Computed values

* Cs2Sn2Cl3Br3 (P4mm): PBE+D3 unit cell volume 371.0 Å³, number of formula units Z 1, volume per atom 37.10 Å³
* Y4ScCu5 (P4/mmm): MACE-MPA-0 (machine-learned potential) unit cell volume 205.4 Å³, number of formula units Z 1, volume per atom 20.54 Å³
* ScNi (Pm-3m): SevenNet-l3i5 (machine-learned potential) unit cell volume 31.67 Å³, number of atoms in the cell 2, volume per atom 15.83 Å³
* H4Rb4SSe2Te (Cm, #8): r2SCAN+D3(BJ)-ATM+SOC unit cell volume (24 atoms) 703.9 Å³
* Th$_3$Si$_2$ (P4/mbm): r²SCAN unit cell volume 257.2 Å³, number of formula units Z 2
* matlockite (PbFCl): GGA-PBE unit cell volume (6 atoms) 127.1 Å³, volume per atom 21.19 Å³
* zinc-blende InP (F-43m): HSE unit cell volume 205.6 Å³, number of atoms in the cell 8
* PdNb$_2$S$_6$ (C2/m): r2SCAN+rVV10 unit cell volume (18 atoms) 350.1 Å³
* gamma′-trinickel aluminide: r²SCAN unit cell volume (Z = 1) 43.84 Å³
* ordered Ba$_{0.5}$Sr$_{0.5}$TiO$_3$ (P4mm): r2SCAN+rVV10 unit cell volume (10 atoms) 123.1 Å³
* NiPtO$_2$ (R-3m): r²SCAN unit cell volume (hexagonal axes, Z = 3) 127.7 Å³
* tin carbide (SnC) (P6$_3$/mmc): rev-vdW-DF2 unit cell volume (4 atoms) 82.97 Å³
* C$_8$H$_{12}$O$_4$ (P-1): HSE06+D3(BJ) unit cell volume 195.8 Å³, number of formula units Z 1
* MgGe$_2$ (R-3m): GGA-PBEsol unit cell volume (hexagonal axes) 185.6 Å³, number of atoms in the cell 9, volume per atom 20.62 Å³
* Ti$_3$Ir$_2$PdZnIn$_2$ (Amm2): r²SCAN unit cell volume 296.4 Å³, number of atoms in the cell 18
* In2FeCo9N3 (P-3m1): r²SCAN unit cell volume (Z = 1) 163.3 Å³
* Y3CuO6 (P-1): LDA unit cell volume (10 atoms) 122.9 Å³, volume per atom 12.29 Å³
* AlB$_2$N$_3$ (P6$_3$/mmc): rev-vdW-DF2 unit cell volume (12 atoms) 135.5 Å³
* Fe$_3$Co (P4/mmm): r²SCAN unit cell volume (Z = 1) 46.00 Å³
* Hg$_3$PClF$_5$ (Cm): r2SCAN+rVV10 unit cell volume 353.4 Å³, number of atoms in the cell 20, volume per atom 17.67 Å³
* ZnSbSe$_2$I (C2/m): SevenNet-0 (machine-learned potential) (remark: doubtful: it relaxed to a cell whose proportions differ from the given one's by over 8%) unit cell volume 587.3 Å³, number of atoms in the cell 20
* Mg$_2$LuWO$_6$ (C2/m): r²SCAN unit cell volume (Z = 2) 233.5 Å³
* BeLi$_2$SnS$_4$ (I-4): PET-OMat-S (machine-learned potential) unit cell volume (Z = 2) 320.6 Å³, volume per atom 20.04 Å³
* BaGa$_2$GeO$_6$ (C2/c): r²SCAN unit cell volume (40 atoms) 610.4 Å³, volume per atom 15.26 Å³
* Cu2PdGeO5 (P-1): r2SCAN+U unit cell volume 764.6 Å³, number of atoms in the cell 72, volume per atom 10.62 Å³
* K$_2$Mg$_2$AsSb (P4mm): HSE unit cell volume 176.7 Å³, number of formula units Z 1
* Fr3Cu3As2 (R-3m): r2SCAN+rVV10 unit cell volume (hexagonal axes) 743.3 Å³, number of formula units Z 3, volume per atom 30.97 Å³
* Ca3TeS2 (Immm): r2SCAN+rVV10 unit cell volume 310.3 Å³, number of formula units Z 2, volume per atom 25.86 Å³
* Sr$_2$Eu$_2$Te$_3$ (R-3m): r2SCAN+rVV10 unit cell volume (hexagonal axes) 805.8 Å³, number of formula units Z 3
* tin dioxide (SnO$_2$) (Pbca): SevenNet-l3i5 (machine-learned potential) unit cell volume (24 atoms) 274.9 Å³
* Ca2Cu2LaScSe6 (Pm, #6): GGA-PBEsol unit cell volume 279.1 Å³, number of atoms in the cell 12, volume per atom 23.26 Å³
* scandium disilicate (Sc$_2$Si$_2$O$_7$) (P2$_1$/c): r²SCAN unit cell volume (Z = 2) 251.8 Å³, volume per atom 11.45 Å³